{"formula": "VPt2Al4", "sg": "R-3m", "xc": "PBEsol", "remark": "not the ground state", "volume of the unit cell (hexagonal axes) [Å³]": 321.4, "number of atoms in the cell": 21}
{"formula": "Cs4BeAs2", "sg": "R-3m", "xc": "LDA", "volume of the unit cell (hexagonal axes) [Å³]": 814.5, "number of formula units Z": 3}